DFT results

We ran HSE on Ir3WO8 (#148) and found that its calculated bandgap energy is 0.00 eV. When C15H14N4O4 (#2) is calculated with HSE, the calculated bandgap energy is 2.56 eV. When MoCaSrBaO6 (#216) is calculated with DD-r2SCANH with spin-orbit coupling, the calculated bandgap energy is 4.27 eV. When PmCsGeBr6 (#149) is calculated with HSE (remark: 4f levels left out), the calculated bandgap energy is 4.26 eV.